potassium strontium iridium hydride (KSrIrH₆) in F4̄3m by r²SCAN -> magnetic moment 0.00 μB/formula unit
barium cerium plutonium oxide (Ba₂CePuO₆) in Fm3̄m by PBEsol+SOC (remark: another spin order may be lower) -> magnetic moment 3.61 μB/formula unit